Computed values

Ru3Pd [Pm-3m] by rSCAN (remark: doubtful: it includes the strain energy of another functional's geometry) -> ΔE_mix vs. Fm-3m Pd and Fm-3m Ru 156.0 meV atom⁻¹